First-principles data

Within r2SCAN+rVV10, wurtz-kesterite ZnAg2SiS4 is found to have a Debye average elastic wave velocity (vm) of 2.34 km/s, a maximum sound velocity over all directions of 5.21 km/s, a minimum sound velocity over all directions of 1.87 km/s, a longitudinal acoustic impedance of the polycrystalline aggregate of 20.7 MRayl and a Cahill–Watson–Pohl κL,min at T = 300 K of 0.61 W/m·K.